Ga₂S₃Sb₂Se₂Te (P1, No. 1) | r²SCAN | unit cell volume 295.6 Å³ | number of formula units Z 1 | volume per atom 29.56 Å³